DFT results

Compound & Symmetry & System & Theory & Remark & Result \\
\hline
PdPt4Ni3 & I4/mmm, #139 & - & PBEsol+DMFT & - & highest long-lived on-site d-electron moment in the paramagnetic (PM) phase 0.396 μB; largest instantaneous d-shell magnetic moment 1.072 μB; quasiparticle mass enhancement 1.570 \\
Cr23C6 & Fm-3m, #225 & Mg_Cr (4-fold site), 1 in 23 & PBEsol+DMFT & - & highest long-lived on-site d-electron moment in the paramagnetic (PM) phase 0.648 μB; largest instantaneous d-shell magnetic moment 2.166 μB \\
TiReAs2 & Pmc21, #26 & - & PBEsol+DMFT & - & highest long-lived on-site d-electron moment in the paramagnetic (PM) phase 0.116 μB; largest instantaneous d-shell magnetic moment 1.612 μB; quasiparticle mass enhancement 1.077 \\
TiV2CrN4 & Imma, #74 & Imma order with 62% unlike pairs & PBEsol+DMFT & - & highest long-lived on-site d-electron moment in the paramagnetic (PM) phase 2.113 μB; largest instantaneous d-shell magnetic moment 2.589 μB \\
Fe2PtAlC & P4/mmm, #123 & on the lattice of Fe2NiAlC & PBEsol+DMFT & - & highest long-lived on-site d-electron moment in the paramagnetic (PM) phase 0.544 μB; largest instantaneous d-shell magnetic moment 1.760 μB; quasiparticle mass enhancement 1.843 \\
Pd3Co & P63/mmc & +0.75% biaxial strain in the (0001) plane & PBEsol+DMFT & - & highest long-lived on-site d-electron moment in the paramagnetic (PM) phase 1.884 μB; largest instantaneous d-shell magnetic moment 2.023 μB \\
MnNiV2O7 & C2, #5 & -4.5% uniaxial strain along [001], other dimensions held & PBEsol+DMFT & not the ground state & highest long-lived on-site d-electron moment in the paramagnetic (PM) phase 4.751 μB; largest instantaneous d-shell magnetic moment 4.777 μB \\
Ta2Fe3Ni4 & C2/m, #12 & - & PBEsol+DMFT & - & highest long-lived on-site d-electron moment in the paramagnetic (PM) phase 1.244 μB; largest instantaneous d-shell magnetic moment 2.100 μB; quasiparticle mass enhancement 2.186 \\
Fe4Pt2Pd3 & C2/m, #12 & - & PBEsol+DMFT & - & highest long-lived on-site d-electron moment in the paramagnetic (PM) phase 2.803 μB; largest instantaneous d-shell magnetic moment 2.953 μB \\
ZrVGe & I4/mmm & - & PBEsol+DMFT & - & highest long-lived on-site d-electron moment in the paramagnetic (PM) phase 0.234 μB; largest instantaneous d-shell magnetic moment 1.882 μB; quasiparticle mass enhancement 1.231 \\
CuBi2PbO6 & R3, #146 & - & PBEsol+DMFT & - & highest long-lived on-site d-electron moment in the paramagnetic (PM) phase 0.859 μB; largest instantaneous d-shell magnetic moment 0.965 μB \\
Sr2NiCuAs2 & P-6m2, #187 & - & PBEsol+DMFT & - & highest long-lived on-site d-electron moment in the paramagnetic (PM) phase 0.227 μB; largest instantaneous d-shell magnetic moment 0.951 μB \\